Computed values

According to r²SCAN+rVV10, Cd8Ni4Na [I4/mmm, No. 139] has a r2SCAN+rVV10 work of adhesion Wad with Mg(0001) of 1.96 J m-2.